Sc₆CuSn₂ [P-62m]
functional: DFT (r2SCAN)
11 component of the elastic stiffness tensor in Voigt notation: 136 GPa
12 component of the elastic stiffness tensor in Voigt notation: 35.4 GPa
13 component of the elastic stiffness tensor in Voigt notation: 66.0 GPa
33 component of the elastic stiffness tensor in Voigt notation: 72.7 GPa
44 component of the elastic stiffness tensor in Voigt notation: 54.4 GPa

ordered PtS₀.₅Se₁.₅ [Cm], at 6 GPa
functional: HSE06+D3(BJ)
N(E) within ~0.2 eV of EF: 0.093 states/eV per atom